First-principles data

Task: estimate the DFT (r2SCAN) result for Hf2Cr3Fe [C2/m].
Answer: resistivity times mean free path along worst axis 18.7 ×10⁻¹⁶ Ω m² and spin polarisation of current 32 %

Q: What does DFT (r2SCAN) give for MnRh4CuAl2 [P4/mmm]?
A: The resistivity times mean free path along worst axis is 13.8 ×10⁻¹⁶ Ω m².

Task: estimate the DFT (r2SCAN) result for La2CeN3 [C2/c].
Answer: resistivity times mean free path along worst axis 65.6 ×10⁻¹⁶ Ω m²

Task: estimate the DFT (r2SCAN) result for TiV [P4/nmm].
Answer: resistivity times mean free path along worst axis 10.6 ×10⁻¹⁶ Ω m²

Q: What does DFT (r2SCAN) give for Er2Co12P7 [P-6]?
A: The resistivity times mean free path along worst axis is 69.1 ×10⁻¹⁶ Ω m² and the spin polarisation of current is 39 %.

Task: estimate the DFT (r2SCAN) result for HfPd7Au4 [P-1].
Answer: resistivity times mean free path along worst axis 21.2 ×10⁻¹⁶ Ω m²

Q: What does DFT (r2SCAN) give for La4RhSb [C2/c]?
A: The resistivity times mean free path along worst axis is 50.6 ×10⁻¹⁶ Ω m².

Q: What does DFT (r2SCAN) give for YNiCu3 [Cmcm]?
A: The resistivity times mean free path along worst axis is 15.9 ×10⁻¹⁶ Ω m².

Q: What does DFT (r2SCAN) give for MgRh2Al10 [Cmcm]?
A: The resistivity times mean free path along worst axis is 41.5 ×10⁻¹⁶ Ω m².

Q: What does DFT (r2SCAN) give for AgGa2Al [R3m]?
A: The resistivity times mean free path along worst axis is 8.91 ×10⁻¹⁶ Ω m².

Task: estimate the DFT (r2SCAN) result for RuIr3Ga4 [I4/mmm].
Answer: resistivity times mean free path along worst axis 16.7 ×10⁻¹⁶ Ω m²

Task: estimate the r²SCAN+rVV10 result for HfBi2 [I4/mcm].
Answer: resistivity times mean free path along worst axis 50.1 ×10⁻¹⁶ Ω m²

Q: What does DFT (r2SCAN) give for Pd9PtCu2 [P4/mmm]?
A: The resistivity times mean free path along worst axis is 9.08 ×10⁻¹⁶ Ω m² and the spin polarisation of current is 21 %.

Task: estimate the DFT (r2SCAN) result for Hf6CuZn5 [Immm].
Answer: resistivity times mean free path along worst axis 21.9 ×10⁻¹⁶ Ω m²

Q: What does DFT (r2SCAN) give for Sr2YAu4Ga3 [P-4m2]?
A: The resistivity times mean free path along worst axis is 34.6 ×10⁻¹⁶ Ω m².

Task: estimate the DFT (r2SCAN) result for Y2Cu7Al12 [P-3].
Answer: resistivity times mean free path along worst axis 25.2 ×10⁻¹⁶ Ω m²

Task: estimate the DFT (r2SCAN) result for Zr3NiPd3As4 [Pm].
Answer: resistivity times mean free path along worst axis 221 ×10⁻¹⁶ Ω m²

Q: What does DFT (r2SCAN) give for Pd4CuAu3 [I4/mmm]?
A: The resistivity times mean free path along worst axis is 12.1 ×10⁻¹⁶ Ω m².

Task: estimate the DFT (r2SCAN) result for Zr2TiAuN [P4/mmm].
Answer: resistivity times mean free path along worst axis 22.8 ×10⁻¹⁶ Ω m²

Q: What does r²SCAN+rVV10 give for Bi3Se4 [C2/m]?
A: The resistivity times mean free path along worst axis is 113 ×10⁻¹⁶ Ω m².

Q: What does DFT (r2SCAN) give for PdPtSb [Pnma]?
A: The resistivity times mean free path along worst axis is 22.1 ×10⁻¹⁶ Ω m².

Q: What does DFT (r2SCAN) give for La2Pd5Zn3 [Ibam]?
A: The resistivity times mean free path along worst axis is 28.9 ×10⁻¹⁶ Ω m².

Q: What does r²SCAN+rVV10 give for BaPtBi [C2/m]?
A: The resistivity times mean free path along worst axis is 142 ×10⁻¹⁶ Ω m².

Task: estimate the DFT (r2SCAN) result for Hf2TiPd2Al5 [P4/mbm].
Answer: resistivity times mean free path along worst axis 23.3 ×10⁻¹⁶ Ω m²